Computed values

Crystal	Space group	Method	Remark	Result
orthorhombic SnPb3Se2Te2	Imm2	r2SCAN	-	volume of the unit cell 509.6 Å³; number of formula units Z 2
SnZn4O5	I-4	SevenNet-l3i5 (machine-learned potential)	-	volume of the unit cell 274.2 Å³; number of atoms in the cell 20
PbSi6C7	R3m	PBE	-	volume of the unit cell (hexagonal axes) 484.1 Å³; number of formula units Z 3; volume per atom 11.53 Å³
cubic CsCaIrH6	F-43m	PET-OMat-S+D3(BJ) (machine-learned potential)	-	volume of the unit cell (36 atoms) 503.2 Å³; volume per atom 13.98 Å³
tetragonal SrMgRh2Ge2	P4mm	r2SCAN	-	volume of the unit cell 123.6 Å³; number of atoms in the cell 6
rhombohedral CdS	R3m	Stillinger-Weber (force field)	-	volume of the unit cell (hexagonal axes) 596.0 Å³; number of atoms in the cell 24
YScIn2N4	R3m	vdW-DF-cx	-	volume of the unit cell (hexagonal axes) 309.2 Å³; number of formula units Z 3
orthorhombic La2Rh4Ga3	Cmce	r2SCAN	-	volume of the unit cell 653.8 Å³; number of atoms in the cell 36
LaRh3Pd2	P6/mmm	r2SCAN	-	volume of the unit cell (Z = 1) 106.1 Å³
tetragonal Ru4AlSi3	P4/mmm	r2SCAN	-	volume of the unit cell 99.68 Å³; number of formula units Z 1
tetragonal Ag2ZnGeTe4	I-4	r2SCAN	-	volume of the unit cell 488.6 Å³; number of formula units Z 2; volume per atom 30.54 Å³
tetragonal RbKCu2F8	I-4	r2SCAN	-	volume of the unit cell (24 atoms) 356.4 Å³
In4NSbPAs	Cm	mBEEF	-	volume of the unit cell (16 atoms) 406.5 Å³
monoclinic SnSiO4	P2	PBE	-	volume of the unit cell 279.0 Å³; number of atoms in the cell 18
RbUO3Cl	C2/m	r2SCAN	-	volume of the unit cell 531.6 Å³; number of atoms in the cell 24
Pd3CrO6	Cmmm	r2SCAN	-	volume of the unit cell 220.6 Å³; number of atoms in the cell 20; volume per atom 11.03 Å³
tetragonal NbV2O6	P4_2/mnm	r2SCAN	-	volume of the unit cell (18 atoms) 189.2 Å³
trigonal Hf3C2O	P-3m1	PBEsol	-	volume of the unit cell (6 atoms) 72.77 Å³
cubic FeZn	Pm-3m	LDA	-	volume of the unit cell (Z = 1) 22.57 Å³
YBO3	Cmcm	r2SCAN	-	volume of the unit cell (60 atoms) 654.0 Å³
hexagonal La3ZnAl3Ge2	P-62m	r2SCAN	-	volume of the unit cell 207.0 Å³; number of formula units Z 1
CuAl3	P4/mmm	EAM (force field)	-	volume of the unit cell (4 atoms) 62.19 Å³
monoclinic CuAu2Ag6Sn3	C2/m	PBEsol	-	volume of the unit cell (Z = 2) 427.0 Å³
tetragonal Cu(NO3)2	I4_1/a	r2SCAN+U+rVV10	-	volume of the unit cell 1051 Å³; number of atoms in the cell 72
tetragonal Rh3Ni3Ru2Al8	P4mm	r2SCAN	-	volume of the unit cell (16 atoms) 202.9 Å³
hexagonal HgO	P6_3mc	HSE06	doubtful: it relaxed to a cell whose proportions differ from the given one's by over 8%	volume of the unit cell 70.01 Å³; number of formula units Z 2
trigonal Al3GaN2P2	P3m1	PET-OMAD-S (machine-learned potential)	-	volume of the unit cell 121.7 Å³; number of formula units Z 1; volume per atom 15.21 Å³
NiAgSn6	P-3	PBEsol	-	volume of the unit cell (Z = 3) 562.3 Å³
monoclinic KCuFeSe2	P2_1/c	r2SCAN	-	volume of the unit cell 438.0 Å³; number of atoms in the cell 20
rhombohedral In2Al5Sb4As3	R3m	HSE06	-	volume of the unit cell (hexagonal axes) 1180 Å³; number of atoms in the cell 42; volume per atom 28.10 Å³
tetragonal ZrW2N3	I4/mmm	r2SCAN	-	volume of the unit cell (Z = 2) 128.6 Å³
trigonal Sc5Te6	P-3m1	r2SCAN+rVV10	-	volume of the unit cell (33 atoms) 898.3 Å³